Simulation summary

| crystal | symmetry | functional | result |
|---|---|---|---|
| Ga2AlAs3 | P31m | DFT-PBEsol | cell volume (Z = 2) 272.5 Å³ |
| Pb(SeH)I | P6_3mc, No. 186 | r2SCAN+rVV10 | cell volume (Z = 2) 246.5 Å³; volume per atom 30.81 Å³ |
| Li6Cu7 | R-3m, No. 166 | DFT (r2SCAN) | cell volume (hexagonal axes, Z = 3) 533.5 Å³; volume per atom 13.68 Å³ |
| Ca6AgGa5 | Cmmm, No. 65 | DFT-PBEsol | cell volume (Z = 2) 567.9 Å³; volume per atom 23.66 Å³ |